{"formula": "CuZnO2", "sg": "P3m1", "xc": "MACE-MPA-0 (machine-learned potential)", "cell volume [Å³]": 144.7, "number of atoms in the cell": 12}
{"formula": "Cd2SeTe", "sg": "I-42d", "xc": "WC", "cell volume (16 atoms) [Å³]": 493.2, "volume per atom [Å³]": 30.83}
{"formula": "MnIr2In4", "sg": "R-3m", "xc": "HSE12s", "remark": "not the ground state", "cell volume (hexagonal axes) [Å³]": 399.6, "number of formula units Z": 3, "volume per atom [Å³]": 19.03}
{"formula": "CaTi(BO3)2", "sg": "R-3", "xc": "r2SCAN", "cell volume (hexagonal axes, Z = 3) [Å³]": 313.5}
{"formula": "TiGeSi", "sg": "F222", "xc": "r2SCAN", "cell volume (Z = 8) [Å³]": 357.4, "volume per atom [Å³]": 14.89}
{"formula": "Ba2InGe", "sg": "Amm2", "xc": "r2SCAN", "cell volume [Å³]": 298.6, "number of formula units Z": 2}
{"formula": "Fe13Ir3", "sg": "P4/mmm", "xc": "PBEsol", "cell volume (16 atoms) [Å³]": 191.0, "volume per atom [Å³]": 11.94}
{"formula": "Nd3Ga3Ge2O10S3", "sg": "P-62c", "xc": "vdW-DF2", "cell volume (42 atoms) [Å³]": 699.3}
{"formula": "PtTl", "sg": "P6/mmm", "xc": "r2SCAN", "cell volume (6 atoms) [Å³]": 131.2, "volume per atom [Å³]": 21.87}
{"formula": "KSrPdH4", "sg": "I4mm", "xc": "r2SCAN", "cell volume (14 atoms) [Å³]": 207.1, "volume per atom [Å³]": 14.79}
{"formula": "Sr2Nd4Y2Bi4O6Te", "sg": "I4/mmm", "xc": "r2SCAN", "cell volume [Å³]": 924.9, "number of atoms in the cell": 38}
{"formula": "TaIr2", "sg": "Fd-3m", "xc": "HSE06", "cell volume (24 atoms) [Å³]": 376.6, "volume per atom [Å³]": 15.69}
{"formula": "FeCoNi", "sg": "Pnma", "xc": "PBEsol", "cell volume (12 atoms) [Å³]": 127.5, "volume per atom [Å³]": 10.63}
{"formula": "Pd4Au3In2", "sg": "C2/m", "xc": "PBEsol", "cell volume [Å³]": 295.5, "number of atoms in the cell": 18}
{"formula": "BaSnO2Te", "sg": "P4/mmm", "xc": "PBE+D3(BJ)", "cell volume (5 atoms) [Å³]": 111.8, "volume per atom [Å³]": 22.35}
{"formula": "HfTe", "sg": "I41md", "xc": "r2SCAN", "cell volume (8 atoms) [Å³]": 187.9}